DFT results

1. Na2UO4 (space group I4/mmm, No. 139): PBEsol lowest optical phonon at the zone centre (negative if imaginary) -46.99 cm⁻¹, mean electronic relative permittivity 3.861, long-wavelength refractive index (mean over directions) 1.965, birefringence (extraordinary less ordinary index) -0.296
2. SrPbCu2As2 (space group P-3m1, No. 164): r2SCAN lowest optical phonon at the zone centre (negative if imaginary) 45.20 cm⁻¹
3. VB3 (space group R-3m): PBEsol lowest optical phonon at the zone centre (negative if imaginary) 309.5 cm⁻¹, resistivity from phonons at 300 K (in the basal plane) 24.77 μΩ cm, resistivity from phonons at 300 K (along c) 20.68 μΩ cm, electron-phonon coupling constant λ 0.320, electrons' mean free path at 300 K 8.461 nm
4. Cd3Zn4Se7 (space group R3m, No. 160), +1% (0001) biaxial strain: Stillinger-Weber (force field) lowest optical phonon at the zone centre (negative if imaginary) 26.26 cm⁻¹
5. VZn2Ga (space group P4/mmm, No. 123): BLYP lowest optical phonon at the zone centre (negative if imaginary) 136.3 cm⁻¹
6. Sb3GaS3Se3 (space group R3), on the lattice of In3GaS3Se3: r2SCAN lowest optical phonon at the zone centre (negative if imaginary) 39.78 cm⁻¹
7. ordered InP0.75Sb0.25 (space group Amm2, No. 38), +0.75% (100) biaxial strain: SOGGA lowest optical phonon at the zone centre (negative if imaginary) 34.01 cm⁻¹
8. rock-salt CaO, -1% (110) biaxial strain: PBEsol lowest optical phonon at the zone centre (negative if imaginary) 277.9 cm⁻¹
9. MgLa2 (space group Cmcm, No. 63), +0.5% (001) biaxial strain: PBEsol lowest optical phonon at the zone centre (negative if imaginary) 23.93 cm⁻¹
10. Sr2Zn2BiSbF2 (space group P4mm, No. 99), keeping the Ba2Zn2BiSbF2 lattice: r2SCAN lowest optical phonon at the zone centre (negative if imaginary) 29.30 cm⁻¹
11. Ta6V6PdPt3 (space group R3, No. 146): MACE-MPA-0 (machine-learned potential) lowest optical phonon at the zone centre (negative if imaginary) 75.57 cm⁻¹
12. rhombohedral BaTiO3 (space group R3m, No. 160), +1.6% (0001) biaxial strain: r2SCAN lowest optical phonon at the zone centre (negative if imaginary) 153.1 cm⁻¹
13. Al4SiC4 (space group P63mc), +1% uniaxial strain along [1-100]: r2SCAN lowest optical phonon at the zone centre (negative if imaginary) 84.59 cm⁻¹
14. RbCd4P2Bi (space group R-3m): MACE-MPA-0 (machine-learned potential) lowest optical phonon at the zone centre (negative if imaginary) 33.21 cm⁻¹
15. AgTi4 (space group I4/mmm, No. 139), keeping the AgAl4 lattice: r2SCAN lowest optical phonon at the zone centre (negative if imaginary) 107.1 cm⁻¹
16. Sr2Ca4TeSe5 (space group C2, No. 5), shear strain of +1.12% between the [100] and [010] directions: HSE06 lowest optical phonon at the zone centre (negative if imaginary) 82.25 cm⁻¹